Simulation summary

With r2SCAN+rVV10, we obtain for CrSBr (chromium thiobromide) (Pmmn) a vibrational entropy (50 K) of 9.6 J/(mol K), a vibrational entropy (100 K) of 28.2 J/(mol K), a vibrational entropy (200 K) of 62.7 J/(mol K), a vibrational entropy (298 K) of 88.5 J/(mol K), a vibrational entropy (600 K) of 138.0 J/(mol K) and a vibrational entropy (1000 K) of 175.5 J/(mol K). Calculations on Ti₄Nb₅In₂ (C2/m) with r2SCAN meta-GGA yield an energy above hull of 71 meV/atom, a cohesive energy of 5.14 eV/atom, a states at Fermi level of 0.87 per eV per atom, an unenhanced Sommerfeld coefficient of 22.7 mJ/(mol K²) and a density of 7.35 g/cm³. With r2SCAN meta-GGA, we obtain for Co5Ni6Rh (Cmmm) an energy above hull of 12 meV/atom, a cohesive energy of 4.76 eV/atom, a states at Fermi level of 0.68 per eV per atom, an unenhanced Sommerfeld coefficient of 19.3 mJ/(mol K²) and a density of 9.46 g/cm³. With r2SCAN meta-GGA, we obtain for Zr₂N₂S (P6₃/mmc) a vibrational entropy (50 K) of 3.5 J/(mol K), a vibrational entropy (100 K) of 19.5 J/(mol K), a vibrational entropy (200 K) of 59.5 J/(mol K), a vibrational entropy (298 K) of 94.5 J/(mol K), a vibrational entropy (600 K) of 170.0 J/(mol K) and a vibrational entropy (1000 K) of 230.5 J/(mol K). With PBEsol+DMFT, we obtain for NiAs-type titanium monoarsenide (TiAs) (P6₃/mmc) (P = 6 GPa) an electronic heat capacity coefficient γ of 4.724 mJ/(mol K²). Calculations on Ta₄NbMo (C2/m) with r2SCAN meta-GGA yield an energy above hull of 13 meV/atom, a cohesive energy of 7.39 eV/atom, a states at Fermi level of 1.08 per eV per atom, an unenhanced Sommerfeld coefficient of 15.36 mJ/(mol K²), a density of 14.39 g/cm³ and a formation energy with spin-orbit coupling of -0.077 eV/atom. With r2SCAN+rVV10, we obtain for Ta₂VSe₂S₄ (R3m) an energy above hull of 30 meV/atom, a cohesive energy of 5.46 eV/atom, a states at Fermi level of 0.36 per eV per atom, an unenhanced Sommerfeld coefficient of 7.74 mJ/(mol K²), a density of 6.47 g/cm³ and a formation energy with spin-orbit coupling of -1.087 eV/atom. Calculations on Hf₅Si₄ (P4₁2₁2) with r2SCAN, quasi-harmonic to first order, at constant pressure, with the electrons' part, if any yield a heat capacity at constant pressure at 300 K by r2SCAN of 207.9 J/(mol K).